First-principles data

## orthorhombic Y$_{3}$Ni$_{2}$Ga$_{7}$ (Cmmm)
DFT-r2SCAN results
remark: metallic, and in good metals electrons carry most of the heat
electronic thermal conductivity LσT at room temperature (Wiedemann–Franz): 23 W/mK
bulk modulus divided by modulus of rigidity: 1.69
longitudinal wave velocity: 5.05 km/s
sound velocity v$_{T}$ (shear mode): 2.90 km/s
average sound velocity: 3.22 km/s
Debye temperature θ$_{D}$: 365 K
κ$_{min}$: 0.87 W/mK

## G-phase Zr$_{6}$Ni$_{16}$Si$_{7}$
DFT-r2SCAN results
remark: metallic, and in good metals electrons carry most of the heat
electronic thermal conductivity LσT at room temperature (Wiedemann–Franz): 10 W/mK
bulk modulus divided by modulus of rigidity: 1.88
longitudinal wave velocity: 6.81 km/s
sound velocity v$_{T}$ (shear mode): 3.80 km/s
average sound velocity: 4.23 km/s
Debye temperature θ$_{D}$: 539 K
κ$_{min}$: 1.5 W/mK

## Cu3GaS4 (I-42m)
Boltzmann equation in r2SCAN results
remark: without scattering by electrons; metallic, and in good metals electrons carry most of the heat; the lattice part leaves out scattering by electrons, so may be too high
charge-carrier thermal conductivity LσT at room temperature calculated with r²SCAN: 26.00 W/mK
ratio of maximum to minimum directional lattice thermal conductivity at room temperature from the Boltzmann transport equation with the r2SCAN functional: 1.07
smallest principal value of the lattice thermal conductivity tensor at room temperature from the Boltzmann transport equation with r²SCAN: 20.91 W/mK
direction-averaged lattice contribution to the thermal conductivity at room temperature from Boltzmann transport theory at the r2SCAN level: 21.42 W/mK

## tetragonal BaCuIn$_{3}$ (I4mm)
DFT-r2SCAN results
remark: metallic, and in good metals electrons carry most of the heat
electronic thermal conductivity LσT at room temperature (Wiedemann–Franz): 47 W/mK
bulk modulus divided by modulus of rigidity: 1.73
longitudinal wave velocity: 3.57 km/s
sound velocity v$_{T}$ (shear mode): 2.04 km/s
average sound velocity: 2.27 km/s
Debye temperature θ$_{D}$: 226 K
κ$_{min}$: 0.48 W/mK

## CsCl-type EuCd
DFT-r2SCAN results
remark: metallic, and in good metals electrons carry most of the heat
electronic thermal conductivity at room temperature from the Wiedemann–Franz law (PBEsol): 37 W/mK
bulk modulus divided by modulus of rigidity: 1.61
longitudinal wave velocity: 2.91 km/s
sound velocity v$_{T}$ (shear mode): 1.70 km/s
average sound velocity: 1.88 km/s
Debye temperature θ$_{D}$: 181 K
κ$_{min}$: 0.37 W/mK

## tetragonal Hf$_{3}$Zn$_{2}$In (P4/mmm)
DFT-r2SCAN results
remark: metallic, and in good metals electrons carry most of the heat
electronic thermal conductivity LσT at room temperature (Wiedemann–Franz): 20 W/mK
bulk modulus divided by modulus of rigidity: 2.40
longitudinal wave velocity: 3.93 km/s
sound velocity v$_{T}$ (shear mode): 2.03 km/s
average sound velocity: 2.28 km/s
Debye temperature θ$_{D}$: 254 K
κ$_{min}$: 0.63 W/mK

## PrB2C2 (P4/mbm)
DFT-r2SCAN results
remark: metallic, and in good metals electrons carry most of the heat
electronic thermal conductivity LσT at room temperature (Wiedemann–Franz): 47 W/mK
bulk modulus divided by modulus of rigidity: 1.38
longitudinal wave velocity: 7.93 km/s
sound velocity v$_{T}$ (shear mode): 4.81 km/s
average sound velocity: 5.31 km/s
Debye temperature θ$_{D}$: 705 K
κ$_{min}$: 1.9 W/mK

## Ti$_{3}$InC$_{2}$ MAX phase
DFT-r2SCAN results
remark: metallic, and in good metals electrons carry most of the heat
electronic thermal conductivity LσT at room temperature (Wiedemann–Franz): 50 W/mK
bulk modulus divided by modulus of rigidity: 1.31
longitudinal wave velocity: 7.45 km/s
sound velocity v$_{T}$ (shear mode): 4.58 km/s
average sound velocity: 5.05 km/s
Debye temperature θ$_{D}$: 633 K
κ$_{min}$: 1.6 W/mK

## YCu4Al (Cmmm)
DFT-r2SCAN results
remark: metallic, and in good metals electrons carry most of the heat
electronic thermal conductivity LσT at room temperature (Wiedemann–Franz): 69 W/mK
bulk modulus divided by modulus of rigidity: 2.13
longitudinal wave velocity: 5.31 km/s
sound velocity v$_{T}$ (shear mode): 2.85 km/s
average sound velocity: 3.19 km/s
Debye temperature θ$_{D}$: 384 K
κ$_{min}$: 1.0 W/mK

## rhombohedral Ca$_{3}$Pd$_{7}$Zn$_{2}$ (R-3m)
DFT-r2SCAN results
remark: metallic, and in good metals electrons carry most of the heat
electronic thermal conductivity LσT at room temperature (Wiedemann–Franz): 42 W/mK
bulk modulus divided by modulus of rigidity: 2.65
longitudinal wave velocity: 4.60 km/s
sound velocity v$_{T}$ (shear mode): 2.30 km/s
average sound velocity: 2.58 km/s
Debye temperature θ$_{D}$: 292 K
κ$_{min}$: 0.74 W/mK

## CoRu3 (P-6m2), at 300 K
DFT-r2SCAN results
remark: metallic, and in good metals electrons carry most of the heat; the lattice part leaves out scattering by electrons, so may be too high
electronic thermal conductivity at room temperature from the Wiedemann–Franz law (PBEsol): 75 W/mK
phononic part of the thermal conductivity: 16 W/mK
k$_{L}$ (no isotope scattering): 20 W/mK
lattice thermal conductivity at a crystallite size of 100 nm: 13 W/mK
lattice heat diffusivity: 5.5 mm²/s
heat capacity at constant volume (C$_{v}$): 2.97 MJ/(m³ K)
heat-capacity-weighted anharmonic phonon linewidth as a percentage of frequency: 0.47

## orthorhombic Y$_{5}$Ge$_{4}$ (Cmce), calculated at 300 K
DFT-r2SCAN results
remark: metallic, and in good metals electrons carry most of the heat; the lattice part leaves out scattering by electrons, so may be too high
electronic thermal conductivity LσT at room temperature (Wiedemann–Franz): 6.7 W/mK
phononic part of the thermal conductivity for heat flow along the crystallographic a axis: 2.2 W/mK
lattice contribution to the b-axis thermal conductivity: 2.2 W/mK
LTC along the c-axis: 2.5 W/mK

## TaNbNi (Ima2)
DFT-r2SCAN results
remark: metallic, and in good metals electrons carry most of the heat
electronic thermal conductivity LσT at room temperature (Wiedemann–Franz): 14 W/mK
bulk modulus divided by modulus of rigidity: 2.68
longitudinal wave velocity: 5.24 km/s
sound velocity v$_{T}$ (shear mode): 2.62 km/s
average sound velocity: 2.94 km/s
Debye temperature θ$_{D}$: 350 K
κ$_{min}$: 0.94 W/mK

## hexagonal Zr$_{4}$C$_{2}$SbTe (P-6m2)
DFT-r2SCAN results
remark: metallic, and in good metals electrons carry most of the heat
electronic thermal conductivity LσT at room temperature (Wiedemann–Franz): 20 W/mK
bulk modulus divided by modulus of rigidity: 1.96
longitudinal wave velocity: 5.76 km/s
sound velocity v$_{T}$ (shear mode): 3.17 km/s
average sound velocity: 3.54 km/s
Debye temperature θ$_{D}$: 401 K
κ$_{min}$: 0.98 W/mK